Computed values

LiHf2N3 (space group Cmcm); Boltzmann equation in the hybrid HSE06; relative weight of the Wigner coherence term in κ_lat at 300 K (BTE with the HSE06 hybrid functional) 1.97 %; κL anisotropy (max/min) at 300 K from the HSE06 phonon BTE 2.19; LTC in the most thermally resistive direction at 300 K from the phonon Boltzmann equation at the HSE06 level 11.27 W/m-K; average phonon linewidth as a percentage of frequency at 300 K from a BTE calculation at the HSE06 level 1.68 %; average lattice thermal conductivity at 300 K (HSE06) 16.2 W/m-K
TiCuZnGa (space group #47); DFT-r2SCAN; average atomic basin volume of titanium from Bader analysis 10.6 Å^3; average atomic basin volume of copper from Bader analysis 14.8 Å^3; average atomic basin volume of zinc from Bader analysis 14.6 Å^3; average atomic basin volume of gallium from Bader analysis 16.7 Å^3
FeSbSe (space group #14), (001) plane strained biaxially by +1.2%; DFT-r2SCAN; hole effective mass (harmonic mean over directions) 0.980 m0; strain energy 4.452 meV atom⁻¹; mean in-plane stress (negative in compression) 3.307 GPa
C4H2N5O6Rb (space group #7); r2SCAN+rVV10; average Bader charge of Rb 0.91 e; average Bader charge of C 1.30 e; average Bader charge of O -0.77 e; average Bader charge of N -0.46 e; average Bader charge of H 0.42 e
Sc5AsSe5 (space group #12); DFT-r2SCAN; average atomic basin volume of scandium from Bader analysis 11.1 Å^3; average atomic basin volume of arsenic from Bader analysis 30.0 Å^3; average atomic basin volume of selenium from Bader analysis 31.2 Å^3
BaCu3O4 (space group #65); PBEsol+SOC; net magnetic moment μ 0.06 μB per atom
CuRhSnS4 (space group #74); DFT-r2SCAN; bulk modulus B0 96 GPa
Ca3Pd3Zn (space group Cmcm); DFT-r2SCAN; DOS at EF 0.35 per eV per atom
Re2SeTe3 (space group #2), sheet, 2-layer; SevenNet-0+D3(BJ) (machine-learned potential); cleavage energy 0.58 J m⁻²
Cmcm ScSi(010) on R-3m Bi2Te3(0001); r2SCAN+rVV10; d_min (film–substrate) 2.89 Å
Fm-3m Pb(100) on I4/mcm BaTe2(112); r2SCAN+rVV10 with HSE06 band edges (remark: this method failed a lab check: a barrier's change between two metals on one substrate); Ec − EF at the interface 0.713 eV; EF − Ev at the interface 0.367 eV
FeAl2Si2 (space group #12); DFT-r2SCAN; E_coh per atom 4.30 eV per atom